compound & space group & method & atomic volume [Å3/atom] \\
\hline
Bi$_{2}$Cu$_{5}$B$_{4}$O$_{14}$ & P$\bar{1}$ & r2SCAN & 12 \\
Ti$_{3}$TaNi$_{2}$ & P4/mmm & r2SCAN & 15 \\